DFT results

compound & space group & theory & holes' distance to the next band at their edge [eV] \\
\hline
RhNbO4 & I41md & a calculation of effective masses (r2SCAN on HSE06's structure, without spin-orbit coupling) & 0.85 \\